DFT results

According to GGA-PBE, rhombohedral silver zinc arsenide AgZn4As3 [No. 166] has a cell volume (hexagonal axes) of 478.3 Å³ and a number of formula units Z of 3.

According to GGA-PBEsol, hexagonal-diamond germanium has a cell volume (4 atoms) of 90.98 Å³ and a volume per atom of 22.75 Å³.

According to r²SCAN, tetragonal FrNa2AsS4 [No. 121] has a cell volume of 466.9 Å³, a number of formula units Z of 2 and a volume per atom of 29.18 Å³.

According to PET-OMAD-S (machine-learned potential), monoclinic InAlPSb [No. 8] has a cell volume of 428.9 Å³ and a number of formula units Z of 4.

At the ωB97X level, tetragonal NaSr2SbO [No. 123] shows a cell volume (Z = 1) of 125.5 Å³.

At the PET-OMat-S (machine-learned potential) level, tetragonal yttrium titanium germanide YTiGe [No. 129] shows a cell volume (6 atoms) of 126.4 Å³.

According to LDA, tetragonal Zr-In-Al compound ZrInAl2 [No. 123] has a cell volume (Z = 1) of 71.82 Å³.

According to HSE, hexagonal lithium strontium phosphide LiSrP [No. 194] has a cell volume (6 atoms) of 132.3 Å³.

According to r²SCAN, CuZn [P4/nmm] has a cell volume of 100.2 Å³ and a number of formula units Z of 4.

According to SevenNet-l3i5 (machine-learned potential), CoSi [P63/mmc] has a cell volume of 60.86 Å³ and a number of formula units Z of 2.

At the EAM (force field) level, monoclinic Ni-Co-Pt compound Ni3CoPt4 [No. 12] shows a cell volume (16 atoms) of 202.9 Å³.

According to GGA-PBEsol, Ga2AsBi [I-42d] has a cell volume (Z = 4) of 428.4 Å³ and a volume per atom of 26.78 Å³.

At the r²SCAN+rVV10 level, tetragonal lanthanum palladium selenide La5PdSe4 [No. 139] shows a cell volume of 563.4 Å³, a number of formula units Z of 2 and a volume per atom of 28.17 Å³.

According to GGA-PBEsol, monoclinic Zn3HgSe2Te2 [No. 8] has a cell volume (32 atoms) of 849.8 Å³.

According to GGA-PBEsol, trigonal PbSi7C8 [No. 156] has a cell volume of 178.8 Å³ and a number of formula units Z of 1.

According to GGA-PBEsol, AlCu [P6/mmm] has a cell volume (6 atoms) of 88.78 Å³ and a volume per atom of 14.80 Å³.